r2SCAN+rVV10 gives K6O2S (space group C2/m) an effective mass of holes in the b direction of 3.5 m_e and a m_h* (2° from a) of 34 m_e.

DFT (r2SCAN) gives Ca4LaO10B3 (space group Cm) an effective mass of holes in the b direction of 1.9 m_e, a hole mass 29° off the bc-plane normal of 1.9 m_e and a hole effective mass at 29° from the c axis of 5.8 m_e.

r2SCAN+rVV10 predicts that C14H19N (space group P-1) has a hole effective mass m_h* at 9° from [010] of 5.0 m_e and a hole effective mass at 9° from the normal to the ab plane of 39 m_e.

DFT (r2SCAN) gives AmCs2F6 (space group P-3m1) an in-plane (ab) hole effective mass of 32 m_e.

r2SCAN+rVV10 gives C12H11NO2 (space group P-1) a m*_h,a of 3.2 m_e.

r2SCAN+rVV10 gives AgLaTe2 (space group Amm2) a m*_h,∥c of 0.22 m_e, a m*_h,a of 1.2 m_e and an effective mass of holes in the b direction of 2.9 m_e.

DFT (r2SCAN) gives ZnCa2O3 (space group Cmc21) a m*_h,∥c of 0.82 m_e and an effective mass of holes in the b direction of 45 m_e.

DFT (r2SCAN) gives Ho2(C2O4)(HPO3)2·4H2O (space group P-1) a hole effective mass at 10° from the c axis of 5.3 m_e and a hole mass 26° off [1−1−1] of 30 m_e.

r2SCAN+rVV10 gives ThTl2Cl6 (space group P21/c) a hole effective mass at 3° from the normal to the ab plane of 0.92 m_e, a m_h* (3° from a) of 2.3 m_e and an effective mass of holes in the b direction of 9.9 m_e.

r2SCAN+rVV10 predicts that C7H12NO5P (space group P-1) has a m*_h,a of 2.8 m_e and a hole effective mass m_h* at 10° from [010] of 47 m_e.

DFT (r2SCAN) gives Cd2CaRb3F9 (space group P-3m1) an in-plane (ab) hole effective mass of 2.4 m_e and a m*_h,∥c of 2.9 m_e.

r2SCAN+rVV10 predicts that LaTlSe2 (space group P63/mmc) has an in-plane (ab) hole effective mass of 0.50 m_e and a m*_h,∥c of 0.29 m_e.

DFT (r2SCAN) predicts that B-type Sc2O3 has a m_h* (10° from a) of 1.5 m_e, an effective mass of holes in the b direction of 1.8 m_e and a hole effective mass at 10° from the normal to the ab plane of 3.9 m_e.

DFT (r2SCAN) predicts that LuRhF7 (space group P21) has a hole mass 2° off [101] of 18 m_e and an effective mass of holes in the b direction of 18 m_e.

DFT (r2SCAN) gives OsAg3Cl2F6 (space group C2/m) a hole mass 19° off [101] of 1.5 m_e, an effective mass of holes in the b direction of 2.0 m_e and a hole mass 33° off [10−1] of 10 m_e.

DFT (r2SCAN) predicts that CuNa2P2O7 (space group C2/c) has a m_h* (10° from a) of 16 m_e, an effective mass of holes in the b direction of 33 m_e and a hole effective mass at 10° from the normal to the ab plane of 43 m_e.

DFT (r2SCAN) gives NiCr2S4 (space group C2/m) an effective mass of holes in the b direction of 0.62 m_e, a m_h* (10° from a) of 2.3 m_e and a hole effective mass at 10° from the normal to the ab plane of 3.8 m_e.

r2SCAN+rVV10 predicts that C26H6F10N2 (space group P-1) has a hole mass 18° off [111] of 3.5 m_e, a hole mass 10° off [01−1] of 5.2 m_e and a hole mass 16° off the bc-plane normal of 12 m_e.

DFT (r2SCAN) predicts that YGd3O6 (space group R-3) has an in-plane (ab) hole effective mass of 8.1 m_e and a m*_h,∥c of 28 m_e.

r2SCAN+rVV10 predicts that C6H18CaN2O7 (space group C2/c) has an effective mass of holes in the b direction of 1.4 m_e and a hole mass 13° off [10−1] of 14 m_e.

DFT (r2SCAN) predicts that CuAg2TlF8 (space group I-4) has an in-plane (ab) hole effective mass of 3.8 m_e.

r2SCAN+rVV10 gives SbAtBr2 (space group C2/m) a hole mass 11° off [101] of 0.57 m_e, an effective mass of holes in the b direction of 0.66 m_e and a hole mass 10° off [10−1] of 2.1 m_e.

DFT (r2SCAN) predicts that LiRb2AsO4 (space group Cmc21) has a m*_h,a of 2.3 m_e, a m*_h,∥c of 7.6 m_e and an effective mass of holes in the b direction of 49 m_e.

DFT (r2SCAN) predicts that HfBa2P2N6 (space group R-3m) has an in-plane (ab) hole effective mass of 0.56 m_e and a m*_h,∥c of 4.0 m_e.